First-principles data

Task: estimate the r2SCAN meta-GGA result for C2Ga2Mg (space group P-3m1, no. 164).
Answer: cell volume V 264.6 Å³ and number of formula units Z 3

Q: What does HISS give for Cd2Cu2MgO5 (space group Cm, no. 8) (remark: not the ground state)?
A: The volume of the unit cell is 248.8 Å³ and the number of atoms in the cell is 20.

Q: What does SevenNet-0 (machine-learned potential) give for InAl5N3P3 (space group P1)?
A: The unit cell volume (Z = 1) is 189.7 Å³.

Q: What does RPBE give for L12 LuPd3?
A: The cell volume is 70.52 Å³, the number of formula units Z is 1 and the volume per atom is 17.63 Å³.

Q: What does r2SCAN meta-GGA give for C2TaV2 (space group R-3m, no. 166)?
A: The unit cell volume (hexagonal axes) is 329.1 Å³ and the number of atoms in the cell is 30.

Q: What does HSE06+D3(BJ) give for 3R-niobium diselenide?
A: The unit cell volume (hexagonal axes) is 181.9 Å³ and the number of atoms in the cell is 9.

Q: What does r2SCAN meta-GGA give for GeNbNi (space group Pnma, no. 62)?
A: The unit cell volume is 169.6 Å³ and the number of formula units Z is 4.

Q: What does r2SCAN meta-GGA give for AuSc3 (space group Pm-3n, no. 223)?
A: The cell volume V (8 atoms) is 166.8 Å³.